First-principles data

Q: What does HSE06+D3 give for Bi4As2Se3 in #164?
A: The calculated band gap is 0.00 eV.

Q: What does PBEsol+DMFT give for MnCoZn2 in P4/mmm?
A: The calculated band gap is 0.00 eV.

Q: What does HSE06 give for KY2CuTeSe3 in Cmcm?
A: The calculated band gap is 1.77 eV.

Task: estimate the r2SCAN+D3(BJ)+SOC result for ordered VS1.5Se0.5 in #156.
Answer: calculated band gap 0.00 eV